DFT results

Crystal; Symmetry; System; Functional; Remark; Result
La2Ni3P4; No. 115; -; r²SCAN; -; "intensity reflection coefficient at 450 nm 42 %; intensity reflection coefficient at 550 nm 43 %; intensity reflection coefficient at 633 nm 46 %; intensity reflection coefficient at 650 nm 46 %"
C12H12I3N2Sb; No. 2; -; r²SCAN+rVV10; -; me* 2.30 m0
Ru3IrGaGe3; R3; -; r²SCAN; -; ΔHf -0.28 eV atom⁻¹
Sc2Mn3Ru; C2/m; -; r²SCAN; -; "shear elastic modulus 53.3 GPa; modulus of elasticity in tension 135 GPa; Poisson ratio 0.27; ρ 6.03 g cm⁻³; bulk modulus B 95.3 GPa; universal anisotropy index A^U 0.48"
C2I4O2Pt2; No. 15; P = 2 GPa; rVV10; -; cell volume per atom 25.4 Å³/atom
RbLiBr2; No. 71; -; GGA-PBEsol; -; "minimum optical phonon frequency ω_min at the Γ point (imaginary modes negative) 21.58 cm-1; mean electronic dielectric constant ε∞ 2.815; n_avg (long-wavelength limit, mean over directions) 1.678"
Hf3Ni2Au3; P-62m; -; r²SCAN; -; "principal component of the electric field gradient at the hafnium site 9.28 ×10²¹ V/m²; Hf quadrupolar coupling magnitude 756 MHz; principal component of the electric field gradient at the nickel site 4.98 ×10²¹ V/m²; asymmetry parameter η of the Ni EFG tensor 0.00"
amorphous Ni5TaB4; -; -; r²SCAN; "a learned potential made the glass; this method failed its lab check"; κe + κL at 600 K 8.78 W m⁻¹ K⁻¹
Hf2NbRu2Cu; P4mm; -; PET-OMat-S (machine-learned potential); -; minimum optical phonon frequency ω_min at the Γ point (imaginary modes negative) 72.19 cm-1
NbS4; No. 15; Nb vacancy (V_{Nb}); r²SCAN+rVV10 with HSE06 band edges; "further charges may be stable; From another starting structure this defect rearranged the whole cell, so a lower form exists, its energies are upper limits, and its levels may be wrong"; "number of unpaired electrons in the 0 charge state 1; number of unpaired electrons in the -1 charge state 2; number of unpaired electrons in the -2 charge state 1"
NbVCSe2; No. 156; -; r²SCAN+rVV10; -; occupied Se 4p band centre relative to EF -3.33 eV
Mg4Zn4P12ON24; No. 215; -; derived from HSE06, and from the study of self-trapping (r²SCAN+rVV10, with the carrier's self-interaction removed), with any spin-orbit correction; -; theoretical band gap (including any spin-orbit correction) minus the self-trapped hole level depth 1.64 eV
PbC4N6; No. 62; -; r²SCAN shifted to the HSE06 gap; -; "index of refraction along a at a wavelength of 589 nm 2.36; refractive index n along [010] at λ = 589 nm 1.70; refractive index at 589 nm for light polarized along c 1.93"
Rb2Tl2CdF6; C2/m; -; r²SCAN; -; "distance to the convex hull 62 meV per atom; cohesive energy Ec 3.47 eV atom⁻¹; ρ 5.54 g cm⁻³; formation enthalpy with spin-orbit coupling -2.347 eV atom⁻¹"
Na4CoO4(10-1) surface; No. 2; terminated by Na over NaO, from the bulk band edges; r²SCAN+U; -; VBM depth below vacuum 4.23 eV
TaGaAl2; No. 139; -; r²SCAN; -; maximum ρλ over the transport axes 62.1 ×10⁻¹⁶ Ω m²
K2TeClF5; P21/c; -; r²SCAN; -; "shear elastic modulus 9.3 GPa; modulus of elasticity in tension 24.0 GPa; Poisson ratio 0.29; ρ 3.16 g cm⁻³; bulk modulus B 19.1 GPa; universal anisotropy index A^U 1.0"
InSeS; P21/c; -; r²SCAN+rVV10 and r²SCAN; -; "Fröhlich coupling constant α for electrons 0.912; e⁻ polaron binding energy 26 meV; polaronic electron mass 0.58 m0; Fröhlich α (holes) 1.54; hole-polaron binding energy Eb 46 meV; hole-polaron mass m_pol 1.5 m0"
HoRh2P2(101) surface; No. 129; -; r²SCAN; -; vacuum work function 3.31 eV
YLuB2; No. 2; -; r²SCAN+D3(BJ); -; cell volume per atom 17.2 Å³/atom
C14H12INTe; No. 2; -; r²SCAN+rVV10; -; "principal component of the electric field gradient at the nitrogen site -2.92 ×10²¹ V/m²; asymmetry parameter η of the N EFG tensor 0.74; N quadrupolar coupling magnitude 1.44 MHz; highest-frequency N NQR line 1.35 MHz; principal component of the electric field gradient at the tellurium site -94.2 ×10²¹ V/m²; asymmetry parameter η of the Te EFG tensor 0.88"
Ba2Rh4InSn; P-3m1; -; r²SCAN; -; "imaginary part of the interband dielectric function at 0.5 eV 67; imaginary part of the interband dielectric function at 0.75 eV 41; imaginary part of the interband dielectric function at 1 eV 31; imaginary part of the interband dielectric function at 1.25 eV 22; imaginary part of the interband dielectric function at 1.5 eV 15; imaginary part of the interband dielectric function at 2 eV 11"
Hg2Mg2SSe3; No. 156; -; GLLB-SC; -; theoretical direct band gap 1.105 eV
TaCo5Zn4; No. 123; using the TaPd5Zn4 cell parameters; GGA-PBEsol; -; theoretical electronic band gap 0.00 eV
CaPd2F11; I4/mcm; -; r²SCAN; "has imaginary modes; may be too low, without LO-TO splitting"; upper limit of the phonon spectrum 701 cm-1
CsAlTe2; No. 15; -; r²SCAN+rVV10 shifted to the HSE06 gap; -; "direct absorption onset at α = 1 μm⁻¹ 3.24 eV; theoretical blueshift of the absorption onset from the bandgap 0.47 eV; direct absorption onset at α = 10 μm⁻¹ 3.86 eV; absorption coefficient at 589 nm from direct transitions 0.00 per μm; ideal solar conversion efficiency of a 0.5 micron thick PV cell without phonon-assisted absorption 2.4 %"
Mg3CdTeS3; R3m; +1% uniaxial strain along [11-20]; r²SCAN; -; "minimum optical phonon frequency ω_min at the Γ point (imaginary modes negative) 64.63 cm-1; mean electronic dielectric constant ε∞ 4.550; n_avg (long-wavelength limit, mean over directions) 2.133"
Mg3PdPt2; Cmmm; -; r²SCAN; -; ΔHf -0.85 eV atom⁻¹
ZrRh3Ga2; No. 164; -; r²SCAN; -; "number of electrons in occupied 4d states per Zr atom 2.9; occupied Zr 4d band centre relative to EF -3.64 eV; number of electrons in occupied 4d states per Rh atom 8.4; occupied Rh 4d band centre relative to EF -3.27 eV; number of electrons in occupied 4s states per Ga atom 1.1; occupied Ga 4s band centre relative to EF -7.91 eV"
monoclinic Nb2O5(100) on top of rhombohedral MoS2(0001); -; -; r²SCAN+rVV10; -; "interfacial work of separation 0.376 J/m^2; closest atomic contact across the interface 3.00 Å; interfacial dipole 0.188 eV"
Li2CeAmMo4O16; No. 81; -; r²SCAN+U; -; net spin moment 0.29 μ_B/atom
RbCdFe2Cl8; No. 12; -; r²SCAN+U+rVV10; -; "mean Bader atomic volume of rubidium 28.9 Å3; mean Bader atomic volume of cadmium 15.7 Å3; mean Bader atomic volume of iron 12.2 Å3; mean Bader atomic volume of chlorine 31.6 Å3"